Computed values

compound  symmetry  functional  result
Ca2Ir2Al  C2/c, monoclinic  DFT-r2SCAN  cell volume 416.8 Å³; number of atoms in the cell 20
Al2Cu  I4/mmm  EAM (force field)  unit-cell volume 80.60 Å³; number of atoms in the cell 6
RbRe2O6  Fd-3m  DFT-r2SCAN  cell volume 1063 Å³; number of formula units Z 8
CsCl-type LuHg  Pm-3m, cubic  vdW-DF-cx  unit cell volume 44.45 Å³; number of atoms in the cell 2
nickel phosphorus trisulfide  C2/m, monoclinic  rVV10  cell volume 378.2 Å³; number of atoms in the cell 20
Cu2Ge2MoTe5  P312, trigonal  r2SCAN+rVV10  volume of the conventional unit cell 1064 Å³; number of atoms in the cell 40; volume per atom 26.61 Å³
NaHg2InO4  P-3m1, trigonal  DFT-r2SCAN  unit cell volume (8 atoms) 127.4 Å³
wurtzite cadmium telluride  -  Stillinger-Weber (force field)  volume of the conventional unit cell 135.9 Å³; number of atoms in the cell 4
V3WSi2C2  P3m1  DFT-PBEsol  unit cell volume 91.73 Å³; number of formula units Z 1
potassium dicyanamide  P2/c, monoclinic  HSE06+D3  volume of the conventional unit cell (Z = 2) 154.1 Å³
VO2  P21/c  DFT-HSE06  volume of the unit cell (12 atoms) 131.5 Å³
Fe2PtNi9  Cmmm  SevenNet-l3i5 (machine-learned potential)  unit-cell volume (Z = 2) 271.0 Å³
NaIn(TeO3)2  Pbca, orthorhombic  DFT-PBEsol  unit cell volume (Z = 8) 1188 Å³
Hg3S2Se  Imm2, orthorhombic  r2SCAN+D3(BJ)  unit cell volume 320.7 Å³; number of atoms in the cell 12; volume per atom 26.73 Å³
Ba3Sr3S2Se4  C2, monoclinic  DFT-PBEsol  unit-cell volume (Z = 2) 751.0 Å³
NaAuGa2Te4  I-4, tetragonal  r2SCAN+rVV10  volume of the unit cell (Z = 2) 502.4 Å³; volume per atom 31.40 Å³
ruthenium monoboride  I41md, tetragonal  PET-OMat-S (machine-learned potential)  unit-cell volume 81.72 Å³; number of formula units Z 4
ditantalum silicide  I4/mcm, tetragonal  PBEsol+SOC  unit cell volume (Z = 4) 189.6 Å³
Ta8Ru3Cd  P4/mmm, tetragonal  BEEF-vdW  unit-cell volume 209.7 Å³; number of atoms in the cell 12
NpRu6Al5  C2/m  DFT-r2SCAN  cell volume (Z = 2) 340.1 Å³
sulphur dioxide  P41212, tetragonal  r2SCAN+D3(BJ)  volume of the conventional unit cell (Z = 4) 230.2 Å³
RuPt  Pmma, orthorhombic  DFT-PBEsol  volume of the unit cell 56.71 Å³; number of formula units Z 2; volume per atom 14.18 Å³
SrS  Pm-3m  DFT-r2SCAN  volume of the unit cell 48.70 Å³; number of atoms in the cell 2; volume per atom 24.35 Å³
MoZn4In7Sn4Sb15Br  P1, triclinic  r2SCANh  unit cell volume (Z = 1) 1040 Å³